According to r²SCAN, Rh<sub>3</sub>Sb (space group Pm-3m, #221) has an interband ε2 (0.5 eV) of 17, an interband ε2 (0.75 eV) of 20, an interband ε2 (1 eV) of 34, an interband ε2 (1.25 eV) of 30, an interband ε2 (1.5 eV) of 45 and an interband ε2 (2 eV) of 52.
According to r²SCAN, DyPd2Si (space group Pnma) has an interband ε2 (3 eV) of 11 and an interband ε2 (5 eV) of 7.3.